Simulation summary

orthorhombic Sc₂Pd₃Ga₅ (Cmc2₁) by r²SCAN → N(EF) 0.36 per eV per atom
trigonal MgCd₃Se₂Te₂ (P3m1), neutral vacancy on the tellurium sublattice (V_Te) (site 3 of 4), 48-atom cell by r2SCAN+D3(BJ)-ATM → computed width of the largest electronic gap close to EF 0.706 eV, computed energy separation between the highest filled and lowest empty states 0.706 eV
catangasite (Ca₃Ga₃TaSi₂O₁₄) by r²SCAN → formation energy -2.9 eV atom⁻¹
triclinic WSbO₅ (P1̄) by r2SCAN+rVV10 → density 7.97 g/cm^3, energy relative to competing phases 161 meV per atom, cohesive energy per atom 5.48 eV atom⁻¹
monoclinic Cu₃Ag (C2/m) by r²SCAN → C44 71.6 GPa, C55 39.7 GPa, C66 65.6 GPa, C15 -22.3 GPa, C25 0.1 GPa, C35 20.5 GPa
CdSnAsP (Cc), (11-2) surface by r²SCAN → E_surf 0.7 J m-2
monoclinic CsHAs₂MoO₉ (P2₁/c) by r²SCAN → bulk modulus B0 20 GPa
sinoite (Si₂N₂O), antisite oxygen on the nitrogen sublattice complexed with a hydrogen interstitial (O_N–Hᵢ) by PBE0 (remark: O_N–H_i(+2) is lower with its parts further apart) → (0/+2) transition level above the valence band 2.31 eV
monoclinic CrFeGe₂ (P2₁) by r²SCAN → saturation magnetization 0.87 T, spin polarisation at the Fermi level -68 %
monoclinic KFeMo₂O₈ (C2/c) by r2SCAN+U → ratio of bulk modulus to shear modulus 2.11, longitudinal sound velocity vL 3.60 km/s, S-wave velocity VS 1.94 km/s, mean sound velocity vm 2.16 km/s, Debye characteristic temperature 253 K, minimum lattice thermal conductivity κ_min 0.64 W/(m·K)
tetragonal AlSnSe₂ (I4/mcm) by r2SCAN+rVV10 → principal component of the electric field gradient at the aluminum site -0.71 ×10²¹ V/m², EFG asymmetry parameter η at the Al site 0.00, magnitude of the Al quadrupole coupling constant 2.53 MHz, Al NQR frequency ν_NQR (highest line) 0.759 MHz, principal component of the electric field gradient at the tin site -36.9 ×10²¹ V/m², EFG asymmetry parameter η at the Sn site 0.00
tetragonal GdVO₄ (I4₁/a) by r2SCAN and HSE06 → frequency of the most intense IR-active phonon 748 cm⁻¹, intensity of the strongest infrared line 3531 km/mol, total infrared intensity 6426 km/mol, largest ωLO among the polar modes 928 cm⁻¹
orthorhombic K₂N₃ (Fdd2) by r2SCAN+rVV10 → formation energy -0.1 eV atom⁻¹
tetragonal LaZr₂Ga₂(100) surface (I4/mmm), 6.4 Å film by AM05 (remark: doubtful: it includes the strain energy of another functional's geometry) → E_surf 1.6 J m-2
monoclinic Sr₃Pb₂Be₄Ti₄O₁₇ (C2) by r²SCAN → computed energy gap 2.6 eV
tetragonal BaSc₂Bi₂ (I4/mmm) by r2SCAN+rVV10 → magnetic moment per atom 0.4 μB/atom